Simulation summary

r2SCAN with spin–orbit coupling predicts that TlAgTcBr6 (space group #149) has a magnetic anisotropy energy of 0.13 meV per magnetic atom.
r2SCAN with spin–orbit coupling gives La2VAgN (space group #123) a magnetic anisotropy energy of 0.25 meV per magnetic atom, a magnetic anisotropy field of 3.8 T, a magnetic hardness parameter of 2.79, a bound on the energy product of 12 kJ/m³ and a spin magnetisation of 0.24 T.